Computed values

monoclinic Cu(OH)Cl (space group P2_1/c)
functional: r²SCAN+U+rVV10
unit cell volume (16 atoms): 201.0 Å³